Computed values

rev-vdW-DF2 predicts that W3S2Se4 (P-6m2) has a unit cell volume of 182.6 Å³ and a number of atoms in the cell of 9.
BEEF-vdW predicts that Mg4CuPdGe2 (P-6m2, no. 187) has a volume of the conventional unit cell of 148.5 Å³ and a number of atoms in the cell of 8.